Computed values

At the DFT-r2SCAN level, Cd₂PtSn [Cmc2₁] shows a unit-cell volume (Z = 4) of 336.5 Å³. According to DFT-HSE06, Ba₃OTe₂ [P3̄m1] has a unit-cell volume of 207.9 Å³, a number of atoms in the cell of 6 and a volume per atom of 34.65 Å³. At the HISS level, CaGePt₂Ti [I4̄m2] shows a unit-cell volume (Z = 2) of 187.9 Å³. According to DFT-r2SCAN, GeSi [P2₁] has a unit-cell volume of 683.5 Å³ and a number of formula units Z of 16. At the DFT-r2SCAN level, YSnN2 [R-3m] shows a unit-cell volume (hexagonal axes, 12 atoms) of 175.0 Å³ and a volume per atom of 14.58 Å³. According to DFT-r2SCAN, Gd₅Sn₃ [P6₃/mcm] has a unit-cell volume of 475.7 Å³ and a number of formula units Z of 2. According to DFT-r2SCAN, C₂GaNb₄ [Cmcm] has a unit-cell volume (Z = 4) of 390.6 Å³. According to MACE-MPA-0 (machine-learned potential), tantalum dioxide [P2₁/c] has a unit-cell volume (Z = 4) of 143.2 Å³.